| crystal | symmetry | method | result |
|---|---|---|---|
| MnP-type PtGe | Pnma | r2SCAN meta-GGA | unit cell volume 131.3 Å³; number of atoms in the cell 8 |
| LiSb2Se4 | Fd-3m | r2SCAN+rVV10 | unit cell volume 1477 Å³; number of atoms in the cell 56 |
| Ti2PtSi2 | Immm | LAK | unit cell volume (Z = 2) 151.5 Å³ |
| LiSb3O8 | P21/c | DFT (PBEsol) | conventional cell volume 274.7 Å³; number of formula units Z 2; volume per atom 11.44 Å³ |
| TiIr | Pmma | rVV10 | unit cell volume (Z = 6) 185.0 Å³ |
| MgCuAl | Imma | r2SCAN meta-GGA | unit-cell volume 186.7 Å³; number of formula units Z 4; volume per atom 15.56 Å³ |
| Ti3Ni3In2Ga | Amm2 | SG4 | unit cell volume 268.0 Å³; number of formula units Z 2; volume per atom 14.89 Å³ |
| RbBiO2 | C2/c | DFT (PBEsol) | unit cell volume (Z = 4) 335.6 Å³ |
| CrMoO3 | R-3 | r2SCAN+U | unit cell volume (hexagonal axes, 30 atoms) 324.3 Å³ |
| ZnFe2Se4 | I-42m | r2SCAN meta-GGA | cell volume 329.7 Å³; number of atoms in the cell 14 |
| Cs2MnBr6 | Fm-3m | MACE-MPA-0 (machine-learned potential) | unit cell volume (36 atoms) 1359 Å³ |
| BaAuO2 | C2/m | r2SCAN meta-GGA | unit-cell volume (Z = 4) 289.3 Å³; volume per atom 18.08 Å³ |